Rb2BaTa2O7 (I4/mmm) by the study of doping limits (r2SCAN, against HSE06's band edges) → E_pin(p-type) − E_VBM 1.02 eV
Cu2ZnSnTe3Se (P1) by the study of doping limits (r2SCAN+rVV10, against HSE06's band edges) → E_pin(p-type) − E_VBM -0.16 eV, depth of the n-type pinning level below the bottom of the conduction band 0.201 eV
CsGaSe2-mC64 (C2/c) by the study of doping limits (r2SCAN, against HSE06's band edges) → E_pin(p-type) − E_VBM -0.12 eV, depth of the n-type pinning level below the bottom of the conduction band 0.05 eV